Calculated properties

Compound  Space group  Case  Theory  Result
Sc2Zr2Ag  I4/mmm  neutral Zr vacancy, 25-atom cell, from the pure elements  r2SCAN+D3(BJ)-ATM  E_form 2.46 eV
Ta2Co9Si  P-3m1  double counting: fixed, bands: r2scan, kelvin: 600  r2SCAN+DMFT at 600 K with a fixed double counting  magnetic-ion contribution to the states at the poorer edge of the DMFT gap (0 if there is no gap or a wide band sets it) 0.00 %
trigonal Ca₃SeS₂  #164  Seᵢ  r2SCAN with HSE06 band edges  (+2/+1) defect level above the top of the valence band 0.29 eV; (+2/+1) defect level below the bottom of the conduction band 2.82 eV; (+1/0) defect level above the top of the valence band 0.52 eV; donor ionization energy (+1/0) 2.59 eV
orthorhombic Sc-Zr compound ScZr₂  #63  -  DFT (r2SCAN)  superconducting gap Δ 0.073 meV; London penetration depth λ_L 76 nm; superconducting coherence length 660 nm; electronic specific heat coefficient γ including electron-phonon enhancement 8.1 mJ/(K² mol of formula units); N(E_F) for both spins 0.80 per eV per atom; plasma frequency 3.1 eV
tetragonal chromium tantalum nitride Cr₅Ta₃N₄  #99  -  DFT (r2SCAN)  computed electronic band gap 0.00 eV
SrAu5Al2  Immm  -  DFT (r2SCAN)  spectral width of the indefinite-permittivity range 0.00 eV; ⟨ε_2^inter⟩ (800–2500 nm) 45
trigonal Pb₃Ga₃Ge₂SbO₁₄  #150  -  SG4  orientationally averaged effective hole mass (harmonic average) 1.639 m₀
trigonal magnesium tin fluoride Mg₂SnF₆  #162  -  r2SCAN shifted to the HSE06 gap  energy at which direct absorption first reaches 1 per micrometre 5.66 eV; computed absorption onset energy minus bandgap 0.17 eV; energy at which direct absorption first reaches 10 per micrometre 5.81 eV; α at 589 nm (direct transitions only) 0.00 per μm; ideal solar cell efficiency η (thickness L = 0.5 μm, direct absorption) 0.0 %
orthorhombic Li₂SnTeO₆  #34  -  HSE06+D3  formation enthalpy -1.71 eV/atom
monoclinic SeS  #5  -  r2SCAN+rVV10  effective hole mass along a direction tilted 8° from the normal to the b–c plane 0.50 m₀; hole mass 8° off the c-axis 2.2 m₀; hole eff. mass (b direction) 2.3 m₀
orthorhombic scandium iron silicide ScFe₄Si₂  #58  (100)-oriented surface, terminated by Sc over Fe  DFT (r2SCAN)  work function 3.27 eV
triclinic MoSb₂O₆  #2  (100)-oriented surface, terminated by Sb over O and O  DFT (r2SCAN)  mean of the two principal surface stresses (tension positive) -0.3 N/m